crystal; space group; functional; result
VNi5; Cmmm; r2SCAN; "energy above hull 23 meV/atom; cohesive energy 4.78 eV/atom; states at Fermi level 1.06 per eV per atom; unenhanced Sommerfeld coefficient 15.06 mJ/(mol K²); density 8.90 g/cm³"
L10 MnGa; P4/mmm; r2SCAN; "energy above hull 0.0 meV/atom; cohesive energy 3.27 eV/atom; states at Fermi level 0.33 per eV per atom; unenhanced Sommerfeld coefficient 1.56 mJ/(mol K²); density 7.33 g/cm³"
NbSn2Se4Te2; P3m1; PBEsol+DMFT; electronic heat capacity coefficient γ 7.704 mJ/(mol K²)
Ba2CuAsO; P2_1/m; r2SCAN+rVV10; "isochoric heat capacity (50 K) 50.0 J/(mol K); isochoric heat capacity (100 K) 88.5 J/(mol K); isochoric heat capacity (200 K) 112.0 J/(mol K); isochoric heat capacity (298 K) 118.5 J/(mol K); isochoric heat capacity (600 K) 123.0 J/(mol K); isochoric heat capacity (1000 K) 124.0 J/(mol K)"
La4Cu3Sb8; I-42m; r2SCAN+rVV10; "energy above hull 0.0 meV/atom; cohesive energy 4.33 eV/atom; states at Fermi level 0.34 per eV per atom; unenhanced Sommerfeld coefficient 12.2 mJ/(mol K²); density 7.29 g/cm³; formation energy with spin-orbit coupling -0.890 eV/atom"
Sc2MgSn2; P4/mbm; r2SCAN; "energy above hull 49 meV/atom; cohesive energy 3.81 eV/atom; states at Fermi level 0.37 per eV per atom; unenhanced Sommerfeld coefficient 4.35 mJ/(mol K²); density 5.01 g/cm³; formation energy with spin-orbit coupling -0.552 eV/atom"
V4AuC2S; P-6m2; PBEsol+DMFT; electronic heat capacity coefficient γ 16.824 mJ/(mol K²)
MgMoRh2; P4/mmm; PBEsol+DMFT; electronic heat capacity coefficient γ 7.052 mJ/(mol K²)